Simulation summary

Ta3FePd [Cmme]
functional: MACE-MPA-0 (machine-learned potential)
volume of the conventional unit cell: 648.3 Å³
number of atoms in the cell: 40

AgPd2O4 [C2/m]
functional: r2SCAN
volume of the conventional unit cell: 190.7 Å³
number of atoms in the cell: 14

RuRh2 [Immm]
functional: MACE-MPA-0 (machine-learned potential)
unit cell volume (Z = 2): 84.63 Å³
volume per atom: 14.11 Å³

In4NPSb2 [R3m]
functional: optB88-vdW
cell volume V (hexagonal axes): 690.7 Å³
number of atoms in the cell: 24

RbPb2F5 [I4/mcm]
functional: r2SCAN+rVV10
unit cell volume (Z = 4): 584.0 Å³

Zr3Cu2 [I4/mmm]
functional: PBEsol
unit-cell volume (Z = 2): 178.5 Å³

La2Au3Zn3Sb2 [P-4m2]
functional: r2SCAN
unit cell volume (10 atoms): 225.4 Å³
volume per atom: 22.54 Å³

WTe3O12 [P-1]
functional: r2SCAN+rVV10
unit cell volume (Z = 1): 185.0 Å³

zinc-blende GaSb [F-43m]
functional: WC
conventional cell volume: 228.4 Å³
number of formula units Z: 4
volume per atom: 28.55 Å³

Pb2SnTiSe6 [Pmm2]
functional: PBE
cell volume (Z = 1): 306.0 Å³

MnFeIn2O6 [Pc]
functional: r2SCAN+U
unit cell volume (20 atoms): 227.4 Å³

In2CuSn [Fm-3m]
functional: MACE-MPA-0 (machine-learned potential)
volume of the conventional unit cell (Z = 4): 377.2 Å³
volume per atom: 23.58 Å³